r2SCAN predicts that BaHf(BO3)2 (R-3c) (at a temperature of 300 K) has a 50% quantile of the κL-weighted phonon frequency distribution for a 100 nm grain size of 67 cm^-1 and a 90% quantile of the κL-weighted phonon frequency distribution for a 100 nm grain size of 238 cm^-1. r2SCAN predicts that SmSF (P4/nmm) (at a temperature of 600 K) has a 50% quantile of the κL-weighted phonon frequency distribution for a 100 nm grain size of 77 cm^-1 and a 90% quantile of the κL-weighted phonon frequency distribution for a 100 nm grain size of 230 cm^-1. r²SCAN+rVV10 gives Rb2TiP2 (Ibam) (at a temperature of 300 K) a 50% quantile of the κL-weighted phonon frequency distribution for a 100 nm grain size of 83 cm^-1 and a 90% quantile of the κL-weighted phonon frequency distribution for a 100 nm grain size of 356 cm^-1. r2SCAN predicts that KAl(CO3)2 (R-3) (at a temperature of 600 K) has a 50% quantile of the κL-weighted phonon frequency distribution for a 100 nm grain size of 99 cm^-1 and a 90% quantile of the κL-weighted phonon frequency distribution for a 100 nm grain size of 345 cm^-1. r2SCAN gives In6S7 (P21/m) (at a temperature of 300 K) a 50% quantile of the κL-weighted phonon frequency distribution for a 100 nm grain size of 46 cm^-1 and a 90% quantile of the κL-weighted phonon frequency distribution for a 100 nm grain size of 191 cm^-1. r²SCAN+U gives Mg2VO3 (P-3m1) (at a temperature of 300 K) a 50% quantile of the κL-weighted phonon frequency distribution for a 100 nm grain size of 222 cm^-1 and a 90% quantile of the κL-weighted phonon frequency distribution for a 100 nm grain size of 369 cm^-1. r²SCAN+rVV10 gives 3R-MoSeS (at a temperature of 600 K) a 50% quantile of the κL-weighted phonon frequency distribution for a 100 nm grain size of 98 cm^-1 and a 90% quantile of the κL-weighted phonon frequency distribution for a 100 nm grain size of 156 cm^-1. r2SCAN gives Ra2MgMoO6 (Fm-3m) (at 300 K) a 50% quantile of the κL-weighted phonon frequency distribution for a 100 nm grain size of 70 cm^-1 and a 90% quantile of the κL-weighted phonon frequency distribution for a 100 nm grain size of 314 cm^-1. r²SCAN+rVV10 predicts that BaAg2ZrS4 (I222) (at a temperature of 300 K) has a 50% quantile of the κL-weighted phonon frequency distribution for a 100 nm grain size of 34 cm^-1 and a 90% quantile of the κL-weighted phonon frequency distribution for a 100 nm grain size of 227 cm^-1. r²SCAN+U predicts that Ba3NiSn2O9 (P-3m1) (at a temperature of 600 K) has a 50% quantile of the κL-weighted phonon frequency distribution for a 100 nm grain size of 70 cm^-1 and a 90% quantile of the κL-weighted phonon frequency distribution for a 100 nm grain size of 283 cm^-1. r2SCAN predicts that Li4Sr3Si2N6 (C2/m) (at a temperature of 600 K) has a 50% quantile of the κL-weighted phonon frequency distribution for a 100 nm grain size of 93 cm^-1 and a 90% quantile of the κL-weighted phonon frequency distribution for a 100 nm grain size of 565 cm^-1. r2SCAN gives Sr3BCNCl2 (Pnma) (at 300 K) a 50% quantile of the κL-weighted phonon frequency distribution for a 100 nm grain size of 71 cm^-1 and a 90% quantile of the κL-weighted phonon frequency distribution for a 100 nm grain size of 211 cm^-1. r2SCAN predicts that MgS (P63mc) (at 600 K) has a 50% quantile of the κL-weighted phonon frequency distribution for a 100 nm grain size of 115 cm^-1 and a 90% quantile of the κL-weighted phonon frequency distribution for a 100 nm grain size of 219 cm^-1. r2SCAN predicts that GeRuS (Pmn21) (at a temperature of 300 K) has a 50% quantile of the κL-weighted phonon frequency distribution for a 100 nm grain size of 92 cm^-1 and a 90% quantile of the κL-weighted phonon frequency distribution for a 100 nm grain size of 143 cm^-1. r2SCAN gives SrAuO2 (C2/m) (at a temperature of 600 K) a 50% quantile of the κL-weighted phonon frequency distribution for a 100 nm grain size of 64 cm^-1 and a 90% quantile of the κL-weighted phonon frequency distribution for a 100 nm grain size of 365 cm^-1. r2SCAN predicts that Sr2Mn2O4Se (Pnma) (at 600 K) has a 50% quantile of the κL-weighted phonon frequency distribution for a 100 nm grain size of 55 cm^-1 and a 90% quantile of the κL-weighted phonon frequency distribution for a 100 nm grain size of 482 cm^-1.